Simulation summary

When HfTiInC (space group P63mc) is calculated with r2SCAN, the unscreened free-carrier plasma energy ħω_p is 3.80 eV, the minimum Drude plasma frequency over polarization directions is 1.81 eV, the energy of the lowest plasmon mode is 14.86 eV, the absorptance averaged over the solar spectrum in the opaque limit is 48 %, the T_vis of a 10 nm film is 24 % and the hyperbolic bandwidth is 0.00 eV.
We ran r2SCAN on Cu4Zn (space group #12) and found that its unscreened free-carrier plasma energy ħω_p is 9.09 eV, its minimum Drude plasma frequency over polarization directions is 8.97 eV, its energy of the lowest plasmon mode is 10.45 eV, its plasmonic figure of merit −ε′/ε″ at 633 nm is 3.7, its absorptance averaged over the solar spectrum in the opaque limit is 17 % and its T_vis of a 10 nm film is 48 %.
We ran r2SCAN on Sc6Ru5Sn (space group #71) and found that its unscreened free-carrier plasma energy ħω_p is 3.84 eV, its minimum Drude plasma frequency over polarization directions is 2.85 eV, its energy of the lowest plasmon mode is 13.02 eV, its absorptance averaged over the solar spectrum in the opaque limit is 43 %, its T_vis of a 10 nm film is 32 % and its hyperbolic bandwidth is 0.00 eV.
We ran r2SCAN on Pd8AgAs2 (space group #12) and found that its unscreened free-carrier plasma energy ħω_p is 3.97 eV, its minimum Drude plasma frequency over polarization directions is 3.80 eV, its plasmonic figure of merit −ε′/ε″ at 633 nm is 0.23, its absorptance averaged over the solar spectrum in the opaque limit is 39 %, its T_vis of a 10 nm film is 26 % and its hyperbolic bandwidth is 0.00 eV.
When CuHf4S8 (space group #216) is calculated with r2SCAN, the unscreened free-carrier plasma energy ħω_p is 2.59 eV, the energy of the lowest plasmon mode is 0.88 eV, the optical transparency window width ΔE above the plasmon is 0.48 eV, the absorptance averaged over the solar spectrum in the opaque limit is 71 %, the T_vis of a 10 nm film is 49 % and the average interband ε₂ between 800 and 2500 nm is 0.67.
We ran r2SCAN on La2Pt2Ge (space group Immm) and found that its unscreened free-carrier plasma energy ħω_p is 3.11 eV, its minimum Drude plasma frequency over polarization directions is 2.61 eV, its energy of the lowest plasmon mode is 12.41 eV, its absorptance averaged over the solar spectrum in the opaque limit is 47 %, its T_vis of a 10 nm film is 24 % and its hyperbolic bandwidth is 0.00 eV.
We ran r2SCAN on SrMg2Ga2 (space group #139) and found that its unscreened free-carrier plasma energy ħω_p is 5.12 eV, its minimum Drude plasma frequency over polarization directions is 4.57 eV, its energy of the lowest plasmon mode is 11.82 eV, its plasmonic figure of merit −ε′/ε″ at 633 nm is 0.42, its absorptance averaged over the solar spectrum in the opaque limit is 41 % and its T_vis of a 10 nm film is 28 %.
When La3ScSb5 (space group #193) is calculated with r2SCAN+rVV10, the unscreened free-carrier plasma energy ħω_p is 3.75 eV, the minimum Drude plasma frequency over polarization directions is 2.33 eV, the energy of the lowest plasmon mode is 14.35 eV, the absorptance averaged over the solar spectrum in the opaque limit is 51 %, the T_vis of a 10 nm film is 25 % and the hyperbolic bandwidth is 0.00 eV.
When SrCa2YPt (space group #123) is calculated with r2SCAN, the unscreened free-carrier plasma energy ħω_p is 2.64 eV, the minimum Drude plasma frequency over polarization directions is 2.45 eV, the energy of the lowest plasmon mode is 7.89 eV, the plasmonic figure of merit −ε′/ε″ at 633 nm is 0.46, the absorptance averaged over the solar spectrum in the opaque limit is 41 % and the T_vis of a 10 nm film is 42 %.
We ran r2SCAN on MgPd6Cu5 (space group #65) and found that its unscreened free-carrier plasma energy ħω_p is 5.43 eV, its plasmonic figure of merit −ε′/ε″ at 633 nm is 0.43, its absorptance averaged over the solar spectrum in the opaque limit is 37 %, its T_vis of a 10 nm film is 25 %, its hyperbolic bandwidth is 0.00 eV and its average interband ε₂ between 800 and 2500 nm is 24.
When Y3Sn5Bi2 (space group #65) is calculated with r2SCAN+rVV10, the unscreened free-carrier plasma energy ħω_p is 4.30 eV, the minimum Drude plasma frequency over polarization directions is 2.75 eV, the energy of the lowest plasmon mode is 13.77 eV, the plasmonic figure of merit −ε′/ε″ at 633 nm is 0.38, the absorptance averaged over the solar spectrum in the opaque limit is 31 % and the T_vis of a 10 nm film is 18 %.
When Ti3IrC (space group Imma) is calculated with r2SCAN, the unscreened free-carrier plasma energy ħω_p is 3.42 eV, the minimum Drude plasma frequency over polarization directions is 3.27 eV, the energy of the lowest plasmon mode is 11.35 eV, the absorptance averaged over the solar spectrum in the opaque limit is 48 %, the T_vis of a 10 nm film is 26 % and the hyperbolic bandwidth is 0.00 eV.